* trigonal PdPt$_{2}$Al$_{6}$ [P$\bar{3}$m1, trigonal]: r2SCAN meta-GGA net moment 0.00 μB/formula unit
* monoclinic dipotassium trimolybdate [C2/c, monoclinic]: r2SCAN meta-GGA magnetic moment 0.00 μB per formula unit